Computed values

[AMSET without the carriers' screening of phonons (r2SCAN's bands fitted to HSE06's, with spin-orbit coupling)] MgHg2Se3 in Imm2, orthorhombic: electron mobility at 600 K (AMSET) = 148 cm² V⁻¹ s⁻¹, n-type PF_max at 600 K calculated with AMSET = 2.9 μW/(cm K²), n-type Seebeck coefficient S (10¹⁹ cm⁻³, 600 K, AMSET) = -124 uV/K, zT_max (n-type, 600 K, assumed κ_lat) = 0.15, AMSET electron mobility along the second-best axis at 600 K = 140 cm² V⁻¹ s⁻¹, 1/τ_POP (electrons, pure crystal, 600 K) = 104.0 per ps
[r2SCAN + spin-orbit coupling] FeNi6Pd in P4/mmm, tetragonal: spin magnetization = 0.98 T
[r2SCAN+D4] C6H10N2O4 in Ibam, orthorhombic, at 4.5 GPa: calculated direct band gap = 1.646 eV
[r2SCAN meta-GGA] Pt4Ga3Ge in Pm, monoclinic: C44 = 49.9 GPa, C55 = 71.1 GPa, C66 = 78.0 GPa, C15 = 1.4 GPa, C25 = 0.0 GPa, C35 = -1.5 GPa
[r2SCAN meta-GGA] Sr3In(BO3)3 in R-3, at 300 K: phonon thermal conductivity = 1.8 W/mK, lattice contribution to thermal conductivity in the isotopically pure limit = 1.8 W/mK, polycrystalline lattice thermal conductivity (100 nm grain size) = 1.6 W/mK, lattice thermal diffusivity (D_lat) = 0.80 mm²/s, ρc_v = 2.30 MJ/(m³ K), heat-capacity-weighted mean anharmonic linewidth relative to frequency (%) = 3.1
[r2SCAN+rVV10] amorphous Te42Ge40Se18 (remark: a learned potential made the glass; this method failed its lab check; its conductivities tend to be low): thermal conductivity (Allen-Feldman, 300 K) = 0.147 W/mK, thermal diffusivity (300 K) = 0.115 mm²/s
[HSE06 hybrid DFT] MoSi2-type Zr2Pd in I4/mmm: lowest ω_opt(Γ) (< 0 if imaginary) = 115.4 cm⁻¹
[r2SCAN meta-GGA] Al4SnS7 in Pc, monoclinic: C11 = 84.0 GPa, C12 = 18.5 GPa, C13 = 11.9 GPa, C22 = 66.7 GPa, C23 = 15.6 GPa, C33 = 71.4 GPa
[r2SCAN meta-GGA] Y3Mg2Au3Cd in Amm2, orthorhombic: λ at the reflectance dip = 740 nm, reflectivity at the dip wavelength = 55 %
[r2SCAN meta-GGA] Hf2Pd2AlSb in I-42d: high-frequency dielectric constant = 18.0, ionic permittivity = 4.19, optical index n = 4.24, Δn = 0.031, sub-gap reflectivity R = 0.382, electronic polarisability = 24.7 Å³ per formula unit
[HSE06 + spin-orbit coupling] C40 moly disilicide: intrinsic a-axis conductivity normalised by the relaxation time τ at 300 K = 8.4e-05 ×10¹⁸ per Ω m s, intrinsic a-axis conductivity normalised by the relaxation time τ at 600 K = 0.043 ×10¹⁸ per Ω m s, intrinsic a-axis conductivity normalised by the relaxation time τ at 900 K = 0.43 ×10¹⁸ per Ω m s, undoped electrical conductivity over relaxation time along the c axis at 300 K = 8.5e-05 ×10¹⁸ per Ω m s, undoped electrical conductivity over relaxation time along the c axis at 600 K = 0.043 ×10¹⁸ per Ω m s, undoped electrical conductivity over relaxation time along the c axis at 900 K = 0.45 ×10¹⁸ per Ω m s
[r2SCAN meta-GGA] SrCaMg2Sn2 in P-3m1: shortest Mg–Sn bond length = 2.87 Å, shortest Ca–Mg bond length = 3.24 Å, shortest Sr–Sn bond length = 3.58 Å
[r2SCAN+rVV10] Sr8Pd2P in C2/m, monoclinic: shortest Sr–P bond length = 2.91 Å, shortest Sr–Pd bond length = 2.96 Å
[r2SCAN meta-GGA] Pd8GaBi2 in C2/m, monoclinic: Fermi-level DOS projected onto Pd 4d orbitals (per eV per Pd atom) = 0.26, Fermi-level DOS projected onto Ga 4s orbitals (per eV per Ga atom) = 0.059, Fermi-level DOS projected onto Ga 4p orbitals (per eV per Ga atom) = 0.28, Fermi-level DOS projected onto Bi 6s orbitals (per eV per Bi atom) = 0.061, Fermi-level DOS projected onto Bi 6p orbitals (per eV per Bi atom) = 0.42
[r2SCAN meta-GGA] BaGeB2S6 in P1 (remark: signs depend on the cell's orientation): piezoelectric modulus d11 = -0.8 pC/N, piezoelectric modulus d12 = 2.3 pC/N, piezoelectric modulus d13 = -0.9 pC/N, piezoelectric modulus d14 = 2.6 pC/N, piezoelectric modulus d15 = -0.3 pC/N, piezoelectric modulus d16 = -15.9 pC/N
[r2SCAN+rVV10] C4H14N3O12S2Tb in P-1: hole mass 2° off the bc-plane normal = 4.3 m₀, effective mass of holes at 3° to the b-axis = 11 m₀